Computed values

- In2Mg2Li in No. 63: DFT (PBEsol) unit cell volume 426.4 Å³, number of formula units Z 4
- Sn3TiO8 in No. 121: LAK unit cell volume 269.6 Å³, number of formula units Z 2
- Pb3Y in No. 221: SCAN unit cell volume (4 atoms) 112.3 Å³, volume per atom 28.07 Å³
- Ra2MnO6H6 in No. 14: r²SCAN+U unit cell volume (30 atoms) 347.1 Å³
- η-Fe5Si3: r2SCAN meta-GGA unit cell volume (16 atoms) 182.1 Å³
- zinc-blende SiGe in F-43m: r2SCAN meta-GGA unit cell volume 171.7 Å³, number of formula units Z 4
- Co3Ni2 in C2/m: r2SCAN meta-GGA unit cell volume (Z = 2) 106.3 Å³
- zirconium titanate in No. 7: HSE06 hybrid DFT unit cell volume 130.3 Å³, number of atoms in the cell 12
- BaCu2Te2 in Pnma: r²SCAN+rVV10 unit cell volume 509.2 Å³, number of formula units Z 4
- Pd3Fe5Co2 in No. 10: HSE06 hybrid DFT unit cell volume 133.8 Å³, number of atoms in the cell 10
- antifluorite potassium selenide: r²SCAN+D3 unit cell volume 441.6 Å³, number of formula units Z 4
- SnTiBa2O6 in No. 123: PET-OMat-S (machine-learned potential) unit cell volume 139.1 Å³, number of formula units Z 1
- SnNiAu2 in No. 160: BEEF-vdW unit cell volume (hexagonal axes, 12 atoms) 235.1 Å³
- GeSiO4 in No. 4: rigid-ion Morse (force field) unit cell volume (12 atoms) 211.5 Å³
- Hf2NbSiC4 in No. 156: HISS unit cell volume (Z = 1) 111.2 Å³, volume per atom 13.90 Å³
- Ga2Bi2Se5 in No. 164: r²SCAN+D4 unit cell volume (Z = 1) 246.6 Å³
- BiScSr2O6 in No. 225: TM unit cell volume (Z = 4) 567.6 Å³
- Tc3W in No. 194: r2SCAN meta-GGA unit cell volume (8 atoms) 117.4 Å³
- In2Ni3Pd in No. 187: DFT (PBEsol) unit cell volume 94.76 Å³, number of formula units Z 1
- OsCuBa2O6 in No. 87: r2SCAN meta-GGA unit cell volume (Z = 2) 268.0 Å³
- Al2CoFe in No. 123: DFT (PBEsol) unit cell volume 45.47 Å³, number of formula units Z 1, volume per atom 11.37 Å³
- tungsten disulfide in No. 194: PBE+D3(BJ) unit cell volume (6 atoms) 104.4 Å³, volume per atom 17.40 Å³
- Cd5S4Se in No. 160: PBEsol+D3 unit cell volume (hexagonal axes) 746.9 Å³, number of formula units Z 3, volume per atom 24.90 Å³
- Sr3Ba3S2Se4 in No. 5: MACE-MPA-0+D3(BJ) (machine-learned potential) unit cell volume (24 atoms) 767.3 Å³